Holes in the valence band of GaCdSbSe [R3m] was studied in r2SCAN+SOC (remark: The undoped crystal's own electrons and holes change the coefficient by 10 μV/K or more up to 10¹⁸ per cm³ at 600 K and up to 10¹⁸ at 900 K, and the second set's often at heavier doping and lower temperature too. Those values hang on the gap, and on giving electrons and holes the same relaxation time. r2SCAN usually makes a gap too narrow. HSE06 gives these bands a gap of 0.74 eV), where its absolute Seebeck coefficient S(T = 900 K) at doping level N = 1e+18 cm⁻³ equals 128 μV K⁻¹, its absolute Seebeck coefficient S(T = 900 K) at doping level N = 1e+19 cm⁻³ equals 316 μV K⁻¹ and its absolute Seebeck coefficient S(T = 900 K) at doping level N = 1e+20 cm⁻³ equals 168 μV K⁻¹. Within r2SCAN+rVV10, RbPbSb [P63mc] is found to have an electric field gradient Vzz at Sb of -13.7 ×10²¹ V/m², an asymmetry parameter of the electric field gradient at Sb of 0.00, an abs(CQ) for Sb of 181 MHz and a highest pure quadrupole resonance frequency of antimony of 54.2 MHz.